Compound; Space group; Functional; Remark; E_mix (ref. Li2TiF6 and Na2TiF6, both P-31m) [meV/atom]
NaLiTiF6; P312; WC; doubtful: it includes the strain energy of another functional's geometry; 10.40